r2SCAN run on astrakhanite (Na2Mg(SO4)2·4H2O) finished: εs = 5.5; vs experimental value: static permittivity 6.5 (astrakhanite)
r2SCAN and r2SCAN+rVV10 run on CH5ClNO3PZn [P21/c] finished: εs = 5.7
PBEsol run on half-Heusler ZrPtPb finished: εs = 23.5
r2SCAN+U+rVV10 and HSE06 run on Mn2ZrF8·6H2O [C2/c] finished: εs = 6.4